Simulation summary

r2SCAN+rVV10 predicts that C54 RuAl2(111) with an orthorhombic TiGe2(010) overlayer has a minimum interfacial distance of 2.46 Å and an interface dipole barrier of 0.54 eV.
r2SCAN gives Y4Ge3 [I-43d] a total magnetic moment per atom of 0.00 μB/atom.
r2SCAN gives Pt2LaSr [P2_1/m] a ρλ figure of merit along the worst transport axis of 24.1 ×10⁻¹⁶ Ω m².
HSE06 predicts that Si on Ga's site next to interstitial F in wurtzite GaN [P63mc] (remark: Si_Ga–F_i(+2) can rearrange into a lower defect; F_i can rearrange into a lower defect) has a binding energy (Fermi level at the valence band maximum, positive = bound) of -0.43 eV.
r2SCAN gives Pd6Ca2Si [R-3m] a compression modulus of 118 GPa.
HSE06+SOC predicts that TiCaN2 [Pmmn] has a σ/τ at zero doping and T = 900 K of 7.6e-05 ×10¹⁸ per Ω m s.
r2SCAN+U+rVV10 gives MnPdO4 [C2/m] a modulus of rigidity (G) of 50.3 GPa, a Young's modulus (Y) of 124 GPa, a Poisson's ratio of 0.23, a crystal density of 5.74 g/cm³, an inverse volume compressibility of 44.2 GPa and a Ranganathan–Ostoja-Starzewski anisotropy index of 10.
r2SCAN predicts that Y3NiIr2In3 [P-62m] has a compression modulus of 110 GPa.
r2SCAN+U+rVV10 gives AuMnBr6 [C2/m] a ΘCW of -8.4 K.
r2SCAN+rVV10 gives IrTe5 [C2/m] a number of electrons in occupied 5d states per Ir atom of 8.0, an occupied Ir 5d band center relative to the Fermi level of -2.99 eV, a number of electrons in occupied 5s states per Te atom of 1.9, an occupied Te 5s band center relative to the Fermi level of -11.58 eV, a number of electrons in occupied 5p states per Te atom of 4.0 and an occupied Te 5p band center relative to the Fermi level of -3.44 eV.
r2SCAN gives A-site-ordered perovskite Ti4Cu3SrO12 a formation enthalpy of -2.57 eV/atom.
r2SCAN+rVV10 predicts that PtCu2Br5 [P1] has a formation energy relative to the convex hull of 67 meV atom⁻¹, an atomisation energy per atom of 3.03 eV/atom and a crystal density of 6.02 g/cm³.